DFT results

## IrAlO4 [Pmmm], Pmmm order with 50% unlike pairs
GGA-PBEsol results
energy relative to the I41md ordering: 57.19 meV per atom
isotropic Poisson ratio (VRH): 0.302
longitudinal wave velocity of the polycrystalline aggregate: 7.071 km s⁻¹
transverse acoustic velocity v_T in polycrystalline form: 3.764 km s⁻¹
θ_D^el: 584.9 K